We ran r2SCAN on Cu3 F1 O3 [P-1] and found that its elastic constant (C45) is -3.3 GPa, its elastic constant (C46) is 5.1 GPa and its elastic constant (C56) is 7.0 GPa.